DFT results

[LDA] CdNa2Br3Cl [Amm2]: unit cell volume (14 atoms) = 364.7 Å³
[PBE] W2F5 [Imma] (remark: doubtful: the cells may be in different spin or electronic states, so their differences needn't come from the stated change): cell volume (28 atoms) = 512.7 Å³
[MS1] BeCu2SnTe4 [I-42m]: unit cell volume (Z = 2) = 426.4 Å³, volume per atom = 26.65 Å³
[r2SCAN] Ti4Co4Si7 [I4/mmm]: unit cell volume (60 atoms) = 754.2 Å³
[r2SCAN] In7Ni2La3 [Cmmm]: cell volume V (24 atoms) = 598.3 Å³, volume per atom = 24.93 Å³
[r2SCAN] Al2CaSi2 [P-3m1]: cell volume V (5 atoms) = 105.4 Å³, volume per atom = 21.07 Å³
[SevenNet-l3i5 (machine-learned potential)] AlAuNb [P63/mmc]: cell volume V (Z = 2) = 101.1 Å³
[r2SCAN+rVV10] Ti21ZnLi2Se42I [R3]: unit-cell volume (hexagonal axes, Z = 3) = 5168 Å³
[PBEsol] WNbTiN3 [P3m1]: cell volume V (6 atoms) = 59.52 Å³
[r2SCAN+rVV10] C2H12FN6O3P [Cm]: conventional cell volume (Z = 4) = 944.0 Å³, volume per atom = 9.440 Å³
[SevenNet-0+D3(BJ) (machine-learned potential)] Nb4Na2O11 [C2/m]: conventional cell volume = 501.0 Å³, number of formula units Z = 2
[r2SCAN+D4] GeSiSe3 [C2/m]: unit cell volume (20 atoms) = 509.6 Å³, volume per atom = 25.48 Å³
[HISS] NaICl [P1]: unit cell volume (Z = 2) = 200.0 Å³, volume per atom = 33.33 Å³
[PET-MAD-S 1.6 (machine-learned potential)] MgZnTe2 [R3m]: unit cell volume (hexagonal axes, 12 atoms) = 372.3 Å³, volume per atom = 31.02 Å³
[rev-vdW-DF2] W3MoSe6Te2 [Pm]: unit cell volume = 262.6 Å³, number of atoms in the cell = 12
[MACE-MPA-0 (machine-learned potential)] La2Mg5Si3 [P4mm]: volume of the unit cell = 228.4 Å³, number of formula units Z = 1
[PET-OMat-S (machine-learned potential)] SnIn7Ba2 [P-4m2]: cell volume (10 atoms) = 316.5 Å³, volume per atom = 31.65 Å³
[r2SCAN] Co5Ti4Mg [P4/mmm]: cell volume (10 atoms) = 134.5 Å³
[rSCAN] SnSe2 [Pbcn]: cell volume V (12 atoms) = 357.7 Å³
[PBE] Ga2AlN3 [Cm]: unit cell volume (24 atoms) = 275.5 Å³
[HSE06+D3(BJ)] InTlH2S2 [P-1]: unit cell volume (Z = 2) = 263.2 Å³
[GFN1-xTB (tight binding)] Al3In2P2As3 [R3m]: volume of the unit cell (hexagonal axes) = 703.4 Å³, number of formula units Z = 3, volume per atom = 23.45 Å³
[r2SCAN] CuIrMg4Ge2 [P-6m2]: unit-cell volume = 138.0 Å³, number of atoms in the cell = 8
[r2SCAN] Si2B [I41/amd]: cell volume V (12 atoms) = 176.4 Å³